First-principles data

PBEsol run on SrAs2O6 (P-31m) finished: constant-volume pressure rise per kelvin at 300 K from DFT-PBEsol = 1.98 MPa/K